First-principles data

We ran r2SCAN+D3(BJ) on GeO2 [Ibam] and found that its unit cell volume is 515.5 Å³, its number of atoms in the cell is 36 and its volume per atom is 14.32 Å³. When TaWN2 [Cmc21] is calculated with r2SCAN+D3(BJ), the cell volume (Z = 4) is 166.0 Å³ and the volume per atom is 10.37 Å³. We ran r²SCAN on N2 Ta1 U1 [P63/mmc] and found that its cell volume V (Z = 2) is 98.08 Å³ and its volume per atom is 12.26 Å³. When Ag2 Cd6 Sr1 Zn2 [Amm2] is calculated with PET-OMat-S (machine-learned potential), the unit cell volume (Z = 2) is 499.2 Å³. When Ba3Cu2HgO6 [P4/mmm] is calculated with r²SCAN, the conventional cell volume is 206.0 Å³, the number of formula units Z is 1 and the volume per atom is 17.17 Å³. When ordered GaP0.25As0.75 [Pc] is calculated with PBE, the volume of the unit cell is 372.3 Å³, the number of atoms in the cell is 16 and the volume per atom is 23.27 Å³. We ran r2SCAN+rVV10 on B1 F8 Ta1 [P-1] and found that its volume of the unit cell is 511.2 Å³ and its number of formula units Z is 4. We ran rev-vdW-DF2 on Ba2 Ca1 S3 [P-3m1] and found that its unit cell volume is 175.7 Å³, its number of atoms in the cell is 6 and its volume per atom is 29.29 Å³. When NbZrCrN3 [P3m1] is calculated with MACE-MPA-0 (machine-learned potential), the unit cell volume is 62.80 Å³ and the number of atoms in the cell is 6. When Au1 Na3 S2 [R-3c] is calculated with r2SCAN+rVV10, the cell volume V (hexagonal axes) is 817.2 Å³ and the number of formula units Z is 6. We ran r²SCAN on Ag2 Ge1 Te3 [Imm2] and found that its unit-cell volume is 376.6 Å³ and its number of atoms in the cell is 12. When NbO-type WN is calculated with rev-vdW-DF2, the cell volume (6 atoms) is 68.91 Å³. When Bi1 Ca2 O9 Sc1 Sn2 [Cmmm] is calculated with r²SCAN, the cell volume V is 396.4 Å³ and the number of formula units Z is 2. When alpha-Pt2Si is calculated with PBEsol, the conventional cell volume (6 atoms) is 91.75 Å³. When WRhPt4 [Pmmm] is calculated with r²SCAN, the conventional cell volume is 90.24 Å³ and the number of atoms in the cell is 6. We ran r²SCAN on Nb2 Ru1 [P-3m1] and found that its unit-cell volume (Z = 2) is 98.14 Å³. When Cd6 S2 Se3 Te1 [P3m1] is calculated with r²SCAN, the unit cell volume (12 atoms) is 344.5 Å³ and the volume per atom is 28.71 Å³. We ran r²SCAN on Al1 Pt2 [I4/mmm] and found that its unit-cell volume (6 atoms) is 87.52 Å³ and its volume per atom is 14.59 Å³. We ran r2SCAN+rVV10 on Al1 Li1 Se4 Zn2 [I-42m] and found that its unit cell volume is 360.3 Å³ and its number of atoms in the cell is 16. We ran r²SCAN on half-Heusler HfRhAs [F-43m] and found that its cell volume is 220.9 Å³ and its number of formula units Z is 4. When N5 Nb2 Sr1 Ti1 [Pm] is calculated with r²SCAN, the cell volume is 484.2 Å³ and the number of formula units Z is 4. We ran vdW-DF-cx on Co1 Rh1 W2 [I4/mmm] and found that its volume of the unit cell (Z = 2) is 109.2 Å³ and its volume per atom is 13.64 Å³. We ran PBEsol on Ag2 Pd1 Sn4 [R-3m] and found that its conventional cell volume (hexagonal axes, 21 atoms) is 473.0 Å³. When CaIrO3 [Cmcm] is calculated with r²SCAN, the unit cell volume (20 atoms) is 226.0 Å³.